DFT results

We ran r²SCAN, with independent particles on TaWS4 (P-6m2) and found that its extinction coefficient k of the film at 365 nm is 1.55 and its refractive index n of the film at 365 nm is 3.34.
When PbTi2O6 (Pbcn) is calculated with r²SCAN with independent particles and HSE06's gap, at 589 nm, the birefringence Δn at 589 nm for a photon energy below the direct gap is 0.129 and the refractive index at 589 nm (for photon energies below the direct gap) is 2.50.
When CsFeF3 (C2/c) is calculated with r²SCAN+U, the compression modulus is 57 GPa.
We ran r2SCAN meta-GGA on CoMoNb2 (P4/mmm) and found that its distance between the nearest niobium and cobalt atoms is 2.72 Å and its distance between the nearest niobium and molybdenum atoms is 2.75 Å.
When SrMn2O9P2 (C2) is calculated with r²SCAN+U, the calculated minimum direct energy gap is 1.76 eV and the calculated E_gap with SO coupling is 1.71 eV.
We ran r2SCAN meta-GGA on Zn2MgY6 (Immm) and found that its calculated band-gap energy is 0.00 eV.
When Al2Zr3Sc (Pnma) is calculated with r2SCAN meta-GGA, the hyperbolic window width is 0.00 eV and the mean ε2 over 800–2500 nm (interband only, no Drude term) is 43.
When PuInBa2O6 (I4/m) is calculated with r²SCAN+U, the magnitude of the In quadrupole coupling constant is 10.5 MHz and the position of the highest-frequency peak in the indium NQR spectrum is 1.75 MHz.
When Ni4Pt4Co(1 0 0) (I4/mmm) (11.9 Å film) is calculated with HISS, the calculated band-gap energy is 0.00 eV.
When AcYRb2Se4 (P2/m) is calculated with r²SCAN+rVV10, the average Bader volume per Rb atom is 29.1 Å³, the average Bader volume per Y atom is 16.0 Å³, the average Bader volume per Ac atom is 25.6 Å³ and the average Bader volume per Se atom is 41.2 Å³.
When ScCaKCl6 (P-31c) is calculated with r²SCAN+rVV10, the me* (∥ ab) is 27 m_0.
When Al3ZnSr (I-4m2) is calculated with r2SCAN meta-GGA, the real part of the relative permittivity at 633 nm is 5.0 and the imaginary part of the dielectric constant at a wavelength of 633 nm is 30.